First-principles data

* AgInSn$_{2}$ (P$\bar{6}$m2, hexagonal): MACE-MPA-0 (machine-learned potential) unit cell volume 216.6 Å³, number of formula units Z 2, volume per atom 27.07 Å³
* Li5AsSe4Cl2 (Amm2): r2SCAN+rVV10 unit cell volume 497.8 Å³, number of atoms in the cell 24, volume per atom 20.74 Å³
* NaAcF$_{4}$ (P4/mmm, tetragonal): r2SCAN unit cell volume 97.26 Å³, number of atoms in the cell 6, volume per atom 16.21 Å³
* RbKZn$_{2}$P$_{2}$ (P$\bar{3}$m1, trigonal): SevenNet-0 (machine-learned potential) unit cell volume 155.2 Å³, number of formula units Z 1
* BaSrTiNbO6 (F-43m): SCAN unit cell volume (Z = 4) 521.1 Å³
* RhPdP (P4/nmm, tetragonal): PBEsol unit cell volume (6 atoms) 84.23 Å³
* rhombohedral MoS$_{2}$: LDA unit cell volume (hexagonal axes, 9 atoms) 151.4 Å³
* ScAl$_{3}$N$_{4}$ (Pm, monoclinic): r2SCAN unit cell volume 90.63 Å³, number of formula units Z 1
* SnSiGe2 (R3m): PET-OMat-S (machine-learned potential) unit cell volume (hexagonal axes) 309.8 Å³, number of formula units Z 3
* Ca2Al2Se3Te2 (P-3m1): rev-vdW-DF2 unit cell volume (9 atoms) 261.1 Å³
* GeNb$_{3}$C$_{3}$Sn (Pmm2, orthorhombic): rVV10 unit cell volume (Z = 1) 139.9 Å³, volume per atom 17.49 Å³
* β-SbO2 (C2/c): PBE unit cell volume 324.2 Å³, number of atoms in the cell 24, volume per atom 13.51 Å³
* BiRh$_{2}$Te$_{2}$ (P6$_{3}$/mmc, hexagonal): r2SCAN+rVV10 unit cell volume 229.3 Å³, number of formula units Z 2
* YMoGe (P4/nmm, tetragonal): PBEsol unit cell volume (6 atoms) 115.8 Å³
* Ru$_{2}$NiAl$_{3}$ (P$\bar{3}$m1, trigonal): optB88-vdW unit cell volume 78.46 Å³, number of atoms in the cell 6
* AlCoNiAg (Pmmm, orthorhombic): PBEsol unit cell volume 50.18 Å³, number of formula units Z 1
* perovskite SmScO$_{3}$: r2SCAN+D3 unit cell volume 251.2 Å³, number of atoms in the cell 20, volume per atom 12.56 Å³
* Ru$_{3}$Ag (P4/mmm, tetragonal): LDA unit cell volume 55.58 Å³, number of formula units Z 1
* CaZnOS (P6$_{3}$mc, hexagonal): RPBE unit cell volume (8 atoms) 147.5 Å³
* Lu$_{2}$ZrTiO$_{7}$ (Imma, orthorhombic): MACE-MPA-0 (machine-learned potential) unit cell volume 539.9 Å³, number of atoms in the cell 44
* ZrNbRu2Si2 (Pm): r2SCAN unit cell volume (Z = 3) 275.1 Å³
* MgZnSe$_{2}$ (R3m, rhombohedral): LAK unit cell volume (hexagonal axes, 12 atoms) 302.0 Å³, volume per atom 25.16 Å³
* SrCN$_{2}$ (I4/mcm, tetragonal): HSE06 unit cell volume (16 atoms) 224.2 Å³
* Sc$_{3}$BiAs$_{4}$O$_{16}$ (P2, monoclinic): SevenNet-0 (machine-learned potential) unit cell volume (Z = 1) 281.4 Å³
* Sr$_{2}$Cu$_{2}$ZrS$_{5}$ (C2/m, monoclinic): r2SCAN+rVV10 unit cell volume 407.0 Å³, number of atoms in the cell 20
* CoVS$_{3}$ (P2$_{1}$/m, monoclinic): r2SCAN+rVV10 unit cell volume (Z = 2) 148.8 Å³
* Y$_{2}$SiGeO$_{7}$ (Cm, monoclinic): PBEsol unit cell volume (Z = 2) 296.4 Å³
* Sc$_{2}$Mg$_{3}$Co$_{3}$ (P2$_{1}$/m, monoclinic): r2SCAN unit cell volume (32 atoms) 565.1 Å³, volume per atom 17.66 Å³
* Hg$_{4}$CdS$_{3}$Se$_{2}$ (I4mm, tetragonal): SevenNet-0 (machine-learned potential) unit cell volume 462.9 Å³, number of atoms in the cell 20
* CdTe: LDA unit cell volume (Z = 4) 264.9 Å³
* TiNbMoPt (F$\bar{4}$3m, cubic): SevenNet-l3i5 (machine-learned potential) unit cell volume 257.8 Å³, number of formula units Z 4
* 2H-NbTe$_{2}$ (P6$_{3}$/mmc, hexagonal): rev-vdW-DF2 unit cell volume 161.0 Å³, number of formula units Z 2